First-principles data

compound & symmetry & functional & result \\
\hline
Rb$_2$NpCl$_6$ & Fm$\bar{3}$m & r2SCAN+U & mean Bader charge on rubidium atoms 0.90 e; mean Bader charge on neptunium atoms 2.32 e; mean Bader charge on chlorine atoms -0.69 e \\
LaFeO4 & I41/amd & r2SCAN+U & mean Bader charge on lanthanum atoms 2.26 e; mean Bader charge on iron atoms 1.89 e; mean Bader charge on oxygen atoms -1.04 e \\